First-principles data

cubic FeNi3 (100)/K2NiF4-type Ba2ZrS4 (001) junction by r2SCAN+rVV10 => shortest nearest-neighbor distance across the interface 2.30 Å, interface dipole potential step ΔV 2.32 eV
orthorhombic Nb2C (100)/β-TeO3 (10-11) junction by r2SCAN+rVV10 => shortest nearest-neighbor distance across the interface 2.00 Å, interface dipole potential step ΔV -3.93 eV
hexagonal Tm (0001)/orthorhombic AlGaN2 (010) [wurtzite (10-10)] junction by r2SCAN+rVV10 => shortest nearest-neighbor distance across the interface 2.42 Å, interface dipole potential step ΔV -0.266 eV
orthorhombic Si2N2O (100)/tetragonal Ba2ZrO4 (110) junction, fit 2 by r2SCAN+rVV10 => shortest nearest-neighbor distance across the interface 1.63 Å
hexagonal TaS2 (0001)/chalcopyrite-type CuPN2 (100) junction by r2SCAN+rVV10 => shortest nearest-neighbor distance across the interface 2.17 Å, interface dipole potential step ΔV 1.01 eV
I4/mcm Ta2Ni(110) on Cmc21 Si2N2O(010) by r2SCAN+rVV10 => shortest nearest-neighbor distance across the interface 2.18 Å, interface dipole potential step ΔV -1.36 eV
SiO2 (001) [P41212]/spinel MgSc2S4 (100) junction by r2SCAN+rVV10 => shortest nearest-neighbor distance across the interface 1.89 Å
hexagonal Ti2AlC (0001)/tetragonal BAsO4 (100) junction by r2SCAN+rVV10 => shortest nearest-neighbor distance across the interface 1.92 Å, interface dipole potential step ΔV -1.48 eV
tetragonal Sn (100)/hexagonal AlN (10-10) junction by r2SCAN+rVV10 => shortest nearest-neighbor distance across the interface 2.25 Å, interface dipole potential step ΔV 0.285 eV
monoclinic TaSb2 (20-1)/SiO2 (100) [I-42d] junction by r2SCAN+rVV10 => shortest nearest-neighbor distance across the interface 1.97 Å
cubic ScPd3 (110)/cubic ThO2 (110) junction by r2SCAN+rVV10 => shortest nearest-neighbor distance across the interface 2.18 Å, interface dipole potential step ΔV 2.25 eV
cubic C (111)/orthorhombic InS (010) junction, fit 2 by r2SCAN+rVV10 => shortest nearest-neighbor distance across the interface 1.85 Å